DFT results

We ran PET-MAD-S 1.6 (machine-learned potential) on HfN [P63/mmc] and found that its unit cell volume (Z = 2) is 46.01 Å³.
We ran PW91 on B2 ruthenium aluminide and found that its unit cell volume (2 atoms) is 27.14 Å³.